Simulation summary

DFT (PBEsol) predicts that TiNb4O5 (R-3m) has a cell volume V (hexagonal axes, 90 atoms) of 1081 Å³.

r2SCAN meta-GGA predicts that rock-salt BaSe (Fm-3m) has a cell volume V (Z = 4) of 293.4 Å³.

r2SCAN meta-GGA predicts that GaSb has a cell volume V (Z = 4) of 230.5 Å³.

HSE06 hybrid DFT gives TaTiSn₂C₄ (P3m1) a cell volume V (8 atoms) of 117.6 Å³.

PET-OMAD-S+D3(BJ) (machine-learned potential) predicts that K3Cl2Br (P-3m1) has a cell volume V (Z = 1) of 180.3 Å³.

DFT (PBEsol) predicts that Fe₃Co₂ (Fmmm) has a cell volume V (Z = 4) of 219.1 Å³.

rev-vdW-DF2 predicts that PbCr₂SnO₆ (P4mm) has a cell volume V (Z = 1) of 127.9 Å³ and a volume per atom of 12.79 Å³.

PET-OMat-S (machine-learned potential) predicts that Ni2MnSi (Fm-3m) has a cell volume V of 183.4 Å³, a number of formula units Z of 4 and a volume per atom of 11.46 Å³.